First-principles data

According to r²SCAN + spin-orbit coupling, holes in Ba3In2O16P4 (space group No. 14) (remark: The holes are so heavy that they may hop rather than move in bands, which the calculation assumes) has a 300 K Seebeck coefficient when doped to 1e+18 carriers per cubic centimeter of 726 μV K⁻¹, a 300 K Seebeck coefficient when doped to 1e+19 carriers per cubic centimeter of 528 μV K⁻¹, a 300 K Seebeck coefficient when doped to 1e+20 carriers per cubic centimeter of 330 μV K⁻¹ and a 300 K Seebeck coefficient when doped to 1e+21 carriers per cubic centimeter of 133 μV K⁻¹.
At the r²SCAN+rVV10 level, As2CdSn (space group No. 115) shows a shear modulus of 25.0 GPa, a modulus of elasticity in tension of 65.5 GPa, a Poisson's coefficient ν of 0.31, a density of 5.66 g/cm^3, a K of 57.9 GPa and a universal anisotropy index (5G_V/G_R + K_V/K_R − 6) of 0.73. When As2CdSn (I-42d) is measured, the Young's modulus is 75 GPa. When As2CdSn (chalcopyrite, I-42d) is measured, the density is 5.72 g/cm³.
According to r²SCAN+U and HSE06, CoMnSc2O6 (space group P21/c) has an optical dielectric constant of 5.61, an ionic part of the relative permittivity of 15.7, a refraction index of 2.37, a double refraction of 0.097, an electronic zero-frequency reflectivity R(0) of 0.165 and an electronic polarizability of 14.5 Å³ per formula unit.
At the r²SCAN+U level, I8NpPb2Rb (space group No. 10) shows an absolute local spin moment on Np including SOC of 3.74 μB and a total spin moment (SOC included) of 3.89 μB per formula unit.
According to r2SCAN, AgInSr2 (space group No. 11) has a bulk modulus B of 26 GPa.
According to r2SCAN, BaIn2Se6Zr (space group No. 2) has a formation energy of -1.30 eV atom⁻¹.
According to r²SCAN with HSE06 band edges, V_{Sn} in scrutinyite-type O2Sn (under the most favorable growth conditions for the defect) has a defect formation energy of the +1 charge state for E_F at the valence band edge of 6.85 eV, a defect formation energy of the 0 charge state for E_F at the valence band edge of 8.68 eV, a defect formation energy of the -1 charge state for E_F at the valence band edge of 11.30 eV, a defect formation energy of the -2 charge state for E_F at the valence band edge of 13.62 eV, a defect formation energy of the -3 charge state for E_F at the valence band edge of 16.17 eV and a defect formation energy of the -4 charge state for E_F at the valence band edge of 19.01 eV.
According to PBEsol, Ga2MgZr (space group No. 123) has a Debye temperature derived from elastic moduli of 413.1 K.
According to HSE06 + spin-orbit coupling, rocksalt PbS has an intrinsic carrier conc. (T = 300 K) of 1.1e+16 per cm³, an intrinsic carrier conc. (T = 600 K) of 6.4e+17 per cm³ and an intrinsic carrier conc. (T = 900 K) of 3.6e+18 per cm³.
According to r2SCAN, Cu4Ga4Sr3 (space group No. 71) has a reflectivity (450 nm) of 57 %, a reflectivity (550 nm) of 65 %, a reflectivity (633 nm) of 65 % and a reflectivity (650 nm) of 65 %.
At the r²SCAN+rVV10 with HSE06 band edges level, LiAlSi (100) (F-43m) deposited on BaSnO3 (100) (Pm-3m), lattice match 2 shows a valence band offset (LiAlSi relative to BaSnO3) of 3.15 eV and a conduction band offset (LiAlSi relative to BaSnO3) of 1.03 eV.
According to r2SCAN, YNbON2 (space group Pmc21) has a V/N of 12.4 Å³ per atom.